Formula & Symmetry & Method & Result \\
\hline
RbAc$_5$P$_4$Te$_2$ & P$\bar{3}$m1 & r2SCAN & unit cell volume 419.6 Å³; number of atoms in the cell 12 \\
TiCuZn$_6$ & P4/mmm & r2SCAN & conventional cell volume 111.0 Å³; number of atoms in the cell 8; volume per atom 13.88 Å³ \\
CsRbPtH$_4$ & I$\bar{4}$m2 & optB88-vdW & unit-cell volume 309.1 Å³; number of atoms in the cell 14 \\
CoFe$_4$ & C2/m & PET-OMat-S (machine-learned potential) & unit cell volume 103.5 Å³; number of formula units Z 2; volume per atom 10.35 Å³ \\
lithium aluminate & Cccm & r2SCAN & volume of the unit cell (32 atoms) 249.9 Å³ \\
Sc$_3$PdNi$_2$ & P4/mmm & PBEsol & unit-cell volume 95.73 Å³; number of atoms in the cell 6 \\
GaGe$_2$P & Pmm2 & HSE06 & volume of the unit cell (Z = 1) 87.16 Å³ \\
Ge$_2$P$_2$Se$_6$ & Pc & r²SCAN+rVV10 & unit cell volume (Z = 2) 509.4 Å³ \\
Hg2Cd3S3Se2 & R3m & PBEsol & unit cell volume (hexagonal axes) 792.8 Å³; number of formula units Z 3 \\
CuBe$_2$GaSe$_4$ & I$\bar{4}$2m & r2SCAN & volume of the unit cell (Z = 2) 310.6 Å³ \\
CsHgCl$_3$ & I4/mcm & r²SCAN+rVV10 & unit cell volume (20 atoms) 602.2 Å³ \\
YRhC & P42/mmc & r2SCAN & volume of the conventional unit cell (Z = 2) 98.73 Å³ \\
Au$_2$CuInSn & P3m1 & PET-OMAD-S (machine-learned potential) & unit-cell volume (Z = 1) 96.85 Å³; volume per atom 19.37 Å³ \\
Sr$_2$ZnScO$_5$ & Cmc2$_1$ & r2SCAN & cell volume (Z = 4) 478.8 Å³ \\
SrGaB$_2$S$_6$ & R$\bar{3}$ & LDA & unit-cell volume (hexagonal axes, 30 atoms) 619.6 Å³ \\
Au$_3$Cu$_7$ & C2/m & HSE06 & unit-cell volume 274.9 Å³; number of formula units Z 2 \\